DFT results

- VNi$_3$Ir (Cm): r²SCAN shear modulus 107 GPa, Young modulus 280 GPa, Poisson ratio (ν) 0.31, theoretical density 11.9 g cm⁻³, K 247 GPa, universal elastic anisotropy (A$_U$) 0.95
- BaLa$_4$In$_5$ (P4/mmm): r²SCAN shear modulus 19.5 GPa, Young modulus 50.9 GPa, Poisson ratio (ν) 0.31, theoretical density 6.49 g cm⁻³, K 44.3 GPa, universal elastic anisotropy (A$_U$) 3.2
- Sc$_4$SnSiC$_2$ (P-6m2): r²SCAN shear modulus 74.3 GPa, Young modulus 180 GPa, Poisson ratio (ν) 0.21, theoretical density 4.20 g cm⁻³, K 105 GPa, universal elastic anisotropy (A$_U$) 0.07
- VPd8 (I4/mmm): r²SCAN shear modulus 63.7 GPa, Young modulus 171 GPa, Poisson ratio (ν) 0.34, theoretical density 11.4 g cm⁻³, K 181 GPa, universal elastic anisotropy (A$_U$) 1.2
- Dy$_3$Fe$_2$Si$_3$ (Cmcm): r²SCAN shear modulus 62 GPa
- Y$_3$Zn$_4$In$_2$ (C2/m): r²SCAN shear modulus 47.3 GPa, Young modulus 116 GPa, Poisson ratio (ν) 0.23, theoretical density 6.44 g cm⁻³, K 70.0 GPa, universal elastic anisotropy (A$_U$) 0.50
- Cs$_2$Rb$_3$IO$_6$ (C2/m): r²SCAN shear modulus 17.7 GPa, Young modulus 46.1 GPa, Poisson ratio (ν) 0.30, theoretical density 4.99 g cm⁻³, K 38.4 GPa, universal elastic anisotropy (A$_U$) 1.2
- NiIrCl$_6$ (C2): r2SCAN+rVV10 shear modulus 15 GPa, Young modulus 37 GPa
- MgPd6Te2 (P-62m): r²SCAN shear modulus 20.1 GPa, Young modulus 57.0 GPa, Poisson ratio (ν) 0.42, theoretical density 9.82 g cm⁻³, K 115 GPa, universal elastic anisotropy (A$_U$) 1.9
- PdCuAsO (P4/nmm): r²SCAN shear modulus 18.2 GPa, Young modulus 50.6 GPa, Poisson ratio (ν) 0.39, theoretical density 6.52 g cm⁻³, K 68.7 GPa, universal elastic anisotropy (A$_U$) 4.4
- Zr$_4$Zn$_2$O (C2/m): r²SCAN shear modulus 72 GPa, Young modulus 182 GPa
- CuCdSbSe$_3$ (P2$_1$3): r2SCAN+rVV10 shear modulus 3.3 GPa, Young modulus 9.5 GPa
- MnFe$_2$Ga$_3$ (Cmmm): r²SCAN shear modulus 66.0 GPa, Young modulus 169 GPa, Poisson ratio (ν) 0.28, theoretical density 7.86 g cm⁻³, K 127 GPa, universal elastic anisotropy (A$_U$) 1.1
- NbVAsP (P2$_1$/m): r²SCAN shear modulus 93 GPa, Young modulus 224 GPa
- ordered CaTe$_{0.75}$S$_{0.25}$ (P2/c): r2SCAN+rVV10 shear modulus 30.3 GPa, Young modulus 74.5 GPa, Poisson ratio (ν) 0.23, theoretical density 4.03 g cm⁻³, K 45.5 GPa, universal elastic anisotropy (A$_U$) 0.47
- ZrIr$_2$Si$_2$ (P4/nmm): r²SCAN shear modulus 65.2 GPa, Young modulus 178 GPa, Poisson ratio (ν) 0.37, theoretical density 11.2 g cm⁻³, K 222 GPa, universal elastic anisotropy (A$_U$) 0.29